| Compound | Space group | Case | Theory | Average outward displacement of the defect's nearest neighbors [Å] | max. displacement of host atoms [Å] |
|---|---|---|---|---|---|
| monoclinic TiV4Cr | C2/m, monoclinic | neutral Ti vacancy, 24-atom cell | r2SCAN | -0.088 | 0.242 |